Computed values

## Y2Ag2Se3S (Cm, #8)
r2SCAN results
ΔE_hull: 11 meV atom⁻¹
cohesion energy: 4.53 eV atom⁻¹
mass density: 5.75 g/cm3

## Sr2LaIrO6 (C2/m, #12)
r2SCAN results
electric field gradient V_zz at Sr: -2.91 ×10²¹ V/m²
asymmetry parameter η of the Sr EFG tensor: 0.41
magnitude of e²qQ/h at the Sr site: 21.4 MHz
highest ν_NQR(Sr): 3.52 MHz
electric field gradient V_zz at La: -8.86 ×10²¹ V/m²
asymmetry parameter η of the La EFG tensor: 0.59

## amorphous Zn22.1Hf7.1Sn6.7In5.8O58.3
r2SCAN+rVV10 results
remark: a learned potential made the glass
Cahill-Watson-Pohl minimum thermal conductivity at T = 300 K: 0.96 W/(m K)
κ_min (Cahill-Pohl, high-T limit): 1.1 W/(m K)
longitudinal speed of sound: 5.17 km s⁻¹
transverse acoustic velocity: 2.56 km s⁻¹

## Co5Ni4Pt4 (I4/m)
r2SCAN results
Drude plasma frequency: 4.61 eV
rms Fermi velocity ⟨v_F²⟩^(1/2): 3.41 ×10⁵ m/s
product of electrical resistivity ρ and carrier mean free path λ: 11.9 ×10⁻¹⁶ Ω m²
smallest principal plasma frequency: 4.26 eV
plasma frequency along the direction where it is highest: 4.78 eV
resistivity scaling figure of merit ρλ for the best axis: 11.6 ×10⁻¹⁶ Ω m²

## Ba4CaCu2O6(CO3) (Pmm2)
r2SCAN+U+rVV10 results
mass density: 5.33 g/cm3
ΔE vs. competing phases: 24 meV atom⁻¹

## Rb2RhU3O12 (R-3m)
r2SCAN results
effective mass of electrons: 24.00 m_0

## Y6FeSi2S14 (P3)
r2SCAN results
ΔE_hull: 0.0 meV atom⁻¹
cohesion energy: 5.31 eV atom⁻¹
mass density: 3.82 g/cm3

## YMgZnIn (F-43m, #216)
r2SCAN results
C_abs/V of a small sphere in water (400–700 nm): 11 μm²/μm³
C_abs/V of a small sphere in water (700–1350 nm): 6.4 μm²/μm³

## PdAsTe (P213)
r2SCAN results
⟨V_Bader⟩(Pd): 18.0 Å^3
⟨V_Bader⟩(As): 20.4 Å^3
⟨V_Bader⟩(Te): 26.2 Å^3

## Mn2Co3Be20Al5 (I-4m2)
r2SCAN results
rigidity modulus: 154.4 GPa
elastic modulus (E): 341 GPa

## Ti2O(PO4)2 (P-1, #2), V_Ti, site 2i at 0.14 0.38 0.31
r2SCAN with HSE06 band edges results
transition level ε(+/2+) measured from the VBM: 1.16 eV
transition level ε(+/2+) measured down from the CBM: 3.64 eV
transition level ε(2−/−) measured from the VBM: 2.58 eV
transition level ε(2−/−) measured down from the CBM: 2.22 eV
transition level ε(4−/3−) measured from the VBM: 3.50 eV
transition level ε(4−/3−) measured down from the CBM: 1.29 eV

## HfZn2 (P63/mmc)
r2SCAN results
imaginary part of the interband dielectric function at 0.5 eV: 63
imaginary part of the interband dielectric function at 0.75 eV: 30
imaginary part of the interband dielectric function at 1 eV: 52
imaginary part of the interband dielectric function at 1.25 eV: 33
imaginary part of the interband dielectric function at 1.5 eV: 26
imaginary part of the interband dielectric function at 2 eV: 14

## Pm-3m Ca3PN(110) on Amm2 BaTiO3(010)
r2SCAN+rVV10 results
work of separation (WoS): 0.81 J/m2
minimum atom–atom distance between film and substrate: 2.22 Å

## MgCd2ZnTe4 (Amm2, #38)
PBEsol results
remark: doubtful
direction-averaged optical dielectric constant: 8.062
Tr(κ_L)/3 at 300 K: 4.671 W/(m K)
orientation-averaged phonon thermal conductivity at 300 K for isotopically pure material: 4.753 W/(m K)
mean long-wavelength refractive index: 2.839

## CsRb2WCl8 (P-1, #2)
r2SCAN+U+rVV10 shifted to the HSE06 gap results
calculated absorption onset energy minus bandgap: 0.15 eV
threshold energy for direct absorption of 10 per micrometer: 2.92 eV
589 nm absorption coefficient due to k-conserving transitions: 3.0 per μm
ideal solar conversion efficiency of a 0.5 micron thick PV cell without phonon-assisted absorption: 26.5 %

## MgIn2GeN4 (Pc, #7)
r2SCAN results
hydrogenic donor binding energy: 20.5 meV
effective donor Bohr radius a_D: 33.2 Å
ε_static (point-charge screening): 10.6

## GaNbS2 (P-6m2)
r2SCAN results
⟨ε_2^inter⟩ (800–2500 nm): 26

## ScPtAu2 (I-4m2)
r2SCAN results
worst-axis ρ_0λ: 19.6 ×10⁻¹⁶ Ω m²

## PrV2Al20 (110) (Fd-3m, #227), terminated by 1.5 Al (out of 5 Al), with a half-occupied layer of VAl, 2 Al, 3.5 Al (out of 5 Al) and PrVAl5 beneath
r2SCAN results
work function: 4.27 eV

## TiAl3(112)/MoN(11-20)
r2SCAN+rVV10 results
work of separation (WoS): 3.64 J/m2
minimum atom–atom distance between film and substrate: 2.05 Å
contact potential: 0.105 eV

## Sc5GeS4 (I4/m)
r2SCAN results
rigidity modulus: 63 GPa
elastic modulus (E): 156 GPa

## PbAuO2 (P-1, #2)
r2SCAN shifted to the HSE06 gap results
long-wavelength refractive index: 2.59
high-frequency dielectric constant ε_∞: 6.69
real refractive index (589 nm): 2.87
birefringence in the long-wavelength limit: 0.337
birefringence at 589 nm: 0.493
threshold energy for direct absorption of 1 per micrometer: 2.15 eV

## Cu2HgGeS2Te2 (Fmm2), (110) surface, 14.5 Å film
LDA results
remark: doubtful: it includes the strain energy of another functional's geometry
surface formation energy: 0.59 J/m2

## wurtz-stannite Ag2CdSiS4, Al_Si, in the growth that favours it most
r2SCAN with HSE06 band edges results
remark: further charges may be stable
charge-state +1 formation energy (E_F at the VB maximum): 1.64 eV
charge-state -1 formation energy (E_F at the VB maximum): 1.22 eV

## 1L SnS/1T-TaS2
r2SCAN+rVV10 results
unrelaxed work of adhesion: 0.388 J/m2
equilibrium interlayer distance d_eq: 2.982 Å
contact work function: 5.191 eV

## C6H14Cl6N2Pt (R-3m, #166)
r2SCAN+rVV10 results
per-atom electron population of the occupied N(2p) states: 3.2
occupied N 2p band center relative to the valence band maximum: -7.63 eV
per-atom electron population of the occupied H(1s) states: 0.6
occupied H 1s band center relative to the valence band maximum: -5.77 eV
per-atom electron population of the occupied Pt(5d) states: 8.0
occupied Pt 5d band center relative to the valence band maximum: -3.26 eV

## LaNi10Si2 (P4/nmm)
r2SCAN results
g(E_F): 0.57 per eV per atom

## SrCo(PO4)2 (C2/m, #12)
r2SCAN+U results
remark: has imaginary modes
most negative phonon frequency: -42 cm-1
phonon cutoff frequency: 1155 cm-1

## Y8GaSe4S3 (R-3m, #166), I_Se (site 2 of 2), 25% I
r2SCAN results
lattice constant a: 8.075 Å
lattice constant c: 20.36 Å
mean distance between the dopant and its 6 nearest neighbours: 3.136 Å
relative change in volume per atom: 3.345 %

## α-ThSi2-type LaSi2 (I41/amd)
B3LYP results
ΔE_f: -0.54 eV atom⁻¹
experiment: formation enthalpy -44.4 kcal/mol, or -0.642 eV/atom (298 K)

## Pt(100)/Cs2P3(111)
r2SCAN+rVV10 results
remark: this method failed a lab check: work of separation
work of separation (WoS): 1.79 J/m2

## MoCr3B4 (Imm2, #44)
r2SCAN results
per-atom electron population of the occupied Mo(4d) states: 5.1
E_F-referenced center of mass of the occupied Mo 4d partial DOS: -3.94 eV
per-atom electron population of the occupied Cr(3d) states: 5.1
E_F-referenced center of mass of the occupied Cr 3d partial DOS: -2.77 eV
per-atom electron population of the occupied B(2p) states: 2.5
E_F-referenced center of mass of the occupied B 2p partial DOS: -5.29 eV